PBEsol+DMFT run on orthorhombic Al4 Ir1 Lu2 Ni1 (Amm2, #38) finished: electronic heat capacity coefficient γ = 10.976 mJ/(mol K²)
PBEsol+DMFT run on TaCo5Zn4 (P4/mmm) finished: electronic heat capacity coefficient γ = 32.64 mJ/(mol K²)